{"compound": "MgHgSiGeAs4", "space_group": "I-4", "method": "AM05", "electron effective mass [m_e]": 0.03}
{"compound": "I1 La1 Tl1", "space_group": "No. 164", "method": "r2SCAN+rVV10", "electron effective mass [m_e]": 0.86}
{"compound": "Ag1 Cu1 O8 Re2", "space_group": "No. 12", "method": "r2SCAN+rVV10", "electron effective mass [m_e]": 2.20}
{"compound": "Au2 I4 K1 Tl1", "space_group": "No. 23", "method": "LAK", "electron effective mass [m_e]": 0.84}
{"compound": "Li2 Ni3 O8 Rh1", "space_group": "No. 12", "method": "r2SCAN+U", "electron effective mass [m_e]": 1.60}
{"compound": "boron nitride (BN)", "space_group": "No. 42", "system": "+3% [100]/[010] shear strain", "method": "TASK", "electron effective mass [m_e]": 0.46}
{"compound": "Al1 Cu1 In4 Te8", "space_group": "No. 111", "method": "GGA-PBEsol", "remark": "doubtful: two programs disagree under PBEsol", "electron effective mass [m_e]": 0.28}
{"compound": "dibarium ferrite (Ba2Fe2O5)", "space_group": "No. 123", "method": "r2SCAN+U", "electron effective mass [m_e]": 0.80}
{"compound": "Hf1 Li4 Mn1 O6", "space_group": "No. 5", "method": "r2SCAN+U", "electron effective mass [m_e]": 2.60}
{"compound": "Ag1 Al1 Mg2 Se4", "space_group": "No. 121", "method": "r²SCAN", "electron effective mass [m_e]": 0.19}
{"compound": "orthorhombic silver aluminate", "method": "r²SCAN", "electron effective mass [m_e]": 0.39}
{"compound": "Al2AsSb", "space_group": "I-42d", "method": "r²SCAN", "remark": "doubtful", "electron effective mass [m_e]": 0.33}
{"compound": "Fr2AgCmF6", "space_group": "No. 225", "method": "r²SCAN", "electron effective mass [m_e]": 0.41}
{"compound": "Hg2 S6 Se1 Te1 Zn6", "space_group": "No. 44", "system": "+1.6% (001) biaxial strain", "method": "AM05", "electron effective mass [m_e]": 0.10}
{"compound": "CdIn2SiO6", "space_group": "R-3", "method": "GGA-PBEsol", "electron effective mass [m_e]": 0.20}
{"compound": "Mg2 S4 Si1", "space_group": "No. 164", "system": "-2% [11-20] uniaxial strain", "method": "GGA-PBEsol", "electron effective mass [m_e]": 0.32}
{"compound": "La2CCl2", "space_group": "P-3m1", "method": "LDA+U", "electron effective mass [m_e]": 0.51}
{"compound": "Ag2 F3 Rb1", "space_group": "No. 59", "method": "r²SCAN", "electron effective mass [m_e]": 0.51}
{"compound": "Ca1 O4 Rb2 Sn1", "space_group": "No. 10", "method": "r2SCAN+D3(BJ)", "electron effective mass [m_e]": 0.34}
{"compound": "Ca1 Cu1 S3 Y1", "space_group": "No. 62", "method": "r²SCAN", "electron effective mass [m_e]": 0.72}
{"compound": "At2 Cl2 Fr2 Sn1", "space_group": "No. 139", "method": "r2SCAN+rVV10", "electron effective mass [m_e]": 0.38}
{"compound": "Cd2 S1 Te3 Zn2", "space_group": "No. 38", "method": "r²SCAN", "electron effective mass [m_e]": 0.12}
{"compound": "Ra3TiS5", "space_group": "I4/mcm", "method": "r2SCAN+rVV10", "electron effective mass [m_e]": 2.40}
{"compound": "ilmenite-type ZnSiO3", "space_group": "R-3", "system": "+2% biaxial strain in the (10-10) plane, other dimensions held", "method": "SG4", "electron effective mass [m_e]": 0.33}
{"compound": "Bi4 O4 S3", "space_group": "No. 38", "method": "r²SCAN", "electron effective mass [m_e]": 0.48}
{"compound": "Be1 Cu2 S3 Se1 Sn1", "space_group": "No. 1", "method": "PBEsol+D3(BJ)", "electron effective mass [m_e]": 0.12}
{"compound": "RbCoNpN3", "space_group": "P-1", "method": "r²SCAN", "electron effective mass [m_e]": 1.20}
{"compound": "C5H7CdCl2NO2", "space_group": "No. 19", "method": "r2SCAN+rVV10", "electron effective mass [m_e]": 20.00}
{"compound": "aluminum vanadate (AlVO4)", "space_group": "No. 13", "method": "r2SCAN+D3(BJ)-ATM", "electron effective mass [m_e]": 2.01}
{"compound": "C2 F6 O3", "space_group": "No. 2", "method": "r2SCAN+rVV10", "electron effective mass [m_e]": 8.00}
{"compound": "As2 Ga6 P3 Sb1", "space_group": "No. 8", "method": "r2SCAN+rVV10", "electron effective mass [m_e]": 0.13}
{"compound": "orthorhombic lanthanum borate", "method": "r²SCAN", "electron effective mass [m_e]": 13.00}